SnSi3O8 in P-4 | r2SCAN meta-GGA | unit cell volume: 193.3 Å³ | number of atoms in the cell: 12 | volume per atom: 16.11 Å³
cubic GeTe in Fm-3m | DFT (PBEsol) | unit cell volume: 204.6 Å³ | number of formula units Z: 4
zirconium tin oxide (ZrSn3O8) in P2 | DFT (PBEsol) | unit cell volume: 144.5 Å³ | number of formula units Z: 1
manganese iron arsenide (Mn5FeAs4) in C2/m | r2SCAN meta-GGA | unit cell volume: 324.2 Å³ | number of atoms in the cell: 20
La-Pd compound LaPd5 in P6/mmm | r2SCAN meta-GGA | unit cell volume (6 atoms): 110.6 Å³
SrSn2Sb2 in P-3m1 | DFT (PBE) | cell volume (5 atoms): 172.5 Å³
Ag3Pd3CaSr2Ba3 in C2 | r2SCAN+rVV10 | volume of the unit cell (Z = 2): 715.4 Å³
Pb3SSe2 in P2_1/m | HSE06 hybrid DFT | volume of the conventional unit cell: 340.8 Å³ | number of atoms in the cell: 12 | volume per atom: 28.40 Å³
titanium oxide (Ti2O) in P321 | r2SCAN meta-GGA | unit cell volume (Z = 6): 218.2 Å³ | volume per atom: 12.12 Å³
tantalum ruthenium oxide (TaRu3O8) in Cmmm | GFN1-xTB (tight binding) (remark: doubtful: it relaxed to a cell whose proportions differ from the given one's by over 8%) | unit cell volume (24 atoms): 259.1 Å³
lead mercury vanadium phosphide (Pb3HgVP4) in P-43m | DFT (PBEsol) | conventional cell volume: 240.0 Å³ | number of atoms in the cell: 9
FePtNi2 in Fm-3m | DFT (PBE) (remark: doubtful: a missing or small moment may come from starting with too little spin, or none) | unit cell volume (Z = 4): 193.1 Å³
15R-ZnS | PET-OMAD-S (machine-learned potential) | volume of the conventional unit cell (hexagonal axes): 576.8 Å³ | number of atoms in the cell: 30
K2MnAuBr6 in P21/c | r2SCAN+U | cell volume V: 609.4 Å³ | number of atoms in the cell: 20
Y8C4O3 in C2/m | r2SCAN meta-GGA | volume of the conventional unit cell (30 atoms): 497.4 Å³
lanthanum rhenium oxide (La2ReO5) in I4/m | HSE06 hybrid DFT | volume of the unit cell (Z = 4): 478.7 Å³
Fe3BN3 in P4mm | r2SCAN meta-GGA | volume of the conventional unit cell (Z = 1): 68.74 Å³
Ga4In2PAs5 in Pmm2 | GFN1-xTB (tight binding) | unit cell volume: 290.4 Å³ | number of formula units Z: 1
rubidium magnesium bismuth bromide (RbMgBiBr6) in P312 | DFT-LDA (remark: doubtful: it relaxed to a cell whose proportions differ from the given one's by over 8%) | cell volume V: 304.4 Å³ | number of formula units Z: 1
Cu3Sn in Pm-3m | DFT (PBE) | unit cell volume (4 atoms): 58.42 Å³ | volume per atom: 14.61 Å³
Sn2ZnN in P63/mmc | r2SCAN meta-GGA | unit-cell volume: 143.0 Å³ | number of atoms in the cell: 8
yttrium cadmium niobium oxide (YCd2NbO6) in R3 | DFT (PBEsol) | unit cell volume (hexagonal axes, 30 atoms): 391.8 Å³
niobium copper phosphide (Nb6CuP2) in P-62m | HSE06 hybrid DFT | volume of the unit cell (Z = 1): 142.3 Å³
indium tin telluride (InSn2Te3) in C2/m | PET-OMat-S (machine-learned potential) | cell volume V (Z = 2): 387.2 Å³
Al3Zn3As2PS3 in Cm | PET-OMat-S (machine-learned potential) | unit cell volume: 514.9 Å³ | number of formula units Z: 2
aluminum tin sulfide (Al2SnS4) in Cmcm | r2SCAN meta-GGA | unit cell volume: 528.6 Å³ | number of formula units Z: 4 | volume per atom: 18.88 Å³
Hf-Fe-Pd compound HfFe2Pd9 in P-3m1 | MACE-MPA-0 (machine-learned potential) (remark: not the ground state) | unit cell volume: 184.7 Å³ | number of atoms in the cell: 12
Ba-Pd-In compound BaPdIn in Pbcm | r2SCAN meta-GGA | conventional cell volume: 334.6 Å³ | number of atoms in the cell: 12 | volume per atom: 27.88 Å³
ordered Sr0.5Ca0.5O in R-3m | vdW-DF-C09 | volume of the unit cell (hexagonal axes): 182.0 Å³ | number of atoms in the cell: 12
aragonite-type SrCO3 | revPBE | unit cell volume (Z = 4): 280.4 Å³
Al in P6/mmm | HSE06 hybrid DFT | cell volume (1 atom): 18.60 Å³
Pt-Co-Pd compound PtCoPd in Imm2 | EAM (force field) | volume of the conventional unit cell (6 atoms): 81.27 Å³